Computed values

We ran r²SCAN+rVV10 on C3H3BrN2 [P21/c] and found that its E_above_hull is 301 meV per atom, its E<sub>coh</sub> per atom is 4.59 eV/atom and its density is 2.22 g/cm^3. When Bi$_3$AlO$_6$ [Cmc2$_1$, No. 36] is calculated with DFT (r2SCAN), the E_above_hull is 85 meV per atom, the E<sub>coh</sub> per atom is 4.46 eV/atom, the density is 8.32 g/cm^3 and the ΔH<sub>f</sub> (incl. SOC) is -1.570 eV/atom. We ran r²SCAN+rVV10 on ordered Mg<sub>0.2</sub>Cd<sub>0.8</sub>S [I-4] and found that its E_above_hull is 14 meV per atom, its E<sub>coh</sub> per atom is 3.21 eV/atom and its density is 4.30 g/cm^3. We ran r²SCAN+rVV10 on Br<sub>2</sub>I<sub>4</sub>Rb<sub>2</sub>Te [C2/m] and found that its E_above_hull is 5 meV per atom, its E<sub>coh</sub> per atom is 2.42 eV/atom, its density is 4.49 g/cm^3 and its ΔH<sub>f</sub> (incl. SOC) is -0.972 eV/atom. When CaF<sub>4</sub>Fe [I4/mcm] is calculated with r²SCAN+U, the E_above_hull is 46 meV per atom and the density is 3.75 g/cm^3. When CoO<sub>4</sub>Sr<sub>2</sub> [P1] is calculated with r²SCAN+U, the E_above_hull is 3 meV per atom and the density is 5.40 g/cm^3. When BaCu<sub>2</sub>S<sub>2</sub> [I4<sub>1</sub>/amd] is calculated with DFT (r2SCAN), the E_above_hull is 49 meV per atom, the E<sub>coh</sub> per atom is 4.23 eV/atom and the density is 4.36 g/cm^3. We ran r²SCAN+U on Cs2LaNp3O12 [C2/m] and found that its E_above_hull is 22 meV per atom and its density is 6.21 g/cm^3.